First-principles data

HgSnSTe (P4/mmm); DFT-PBE; volume of the conventional unit cell (4 atoms): 110.0 Å³
MoCoNiSi₆ (Imm2); PET-OMat-S (machine-learned potential); cell volume (Z = 2): 252.4 Å³
SrPdSi₃ (I4mm); DFT (r2SCAN); volume of the conventional unit cell (Z = 2): 186.1 Å³; volume per atom: 18.61 Å³
CsNa₂Bi (R3̄m); DFT-PBEsol; cell volume (hexagonal axes): 468.9 Å³; number of atoms in the cell: 12
MgSnF₆ (Fm3̄m); DFT-PBEsol; unit cell volume (32 atoms): 493.6 Å³; volume per atom: 15.42 Å³
MgSn₂O₅ (Cmcm); DFT-PBEsol; volume of the unit cell: 419.4 Å³; number of atoms in the cell: 32; volume per atom: 13.11 Å³
BaCe₂O₂Te₂ (I4/mmm); DFT (r2SCAN); cell volume V: 364.1 Å³; number of atoms in the cell: 14
Ag2CuAl (P4/mmm); EAM (force field); cell volume: 63.19 Å³; number of atoms in the cell: 4
UNbC₂ (R3̄m); DFT-PBEsol; unit cell volume (hexagonal axes): 150.4 Å³; number of atoms in the cell: 12; volume per atom: 12.53 Å³
Nb₂CrMo₃ (R3̄m); PET-OMat-S (machine-learned potential); unit cell volume (hexagonal axes, Z = 3): 296.3 Å³
Al₂BiSe (R3̄m); MS-B86bl; cell volume (hexagonal axes, 12 atoms): 275.0 Å³
Ge2TcO6 (Pbcn); hybrid DFT (HSE06); cell volume: 347.8 Å³; number of formula units Z: 4
K₂HI₂O₆Cl (Pca2₁); DFT (r2SCAN); unit cell volume (48 atoms): 848.6 Å³
gamma-CuTi-type ZrAg; MEAM (force field); unit cell volume (Z = 2): 79.85 Å³; volume per atom: 19.96 Å³
Tl₃PrPm₂Te₆ (C2/m); r2SCAN+rVV10; volume of the conventional unit cell (Z = 2): 857.8 Å³
SrSn₅Te₆ (C2/m); rev-vdW-DF2; unit cell volume (Z = 2): 824.1 Å³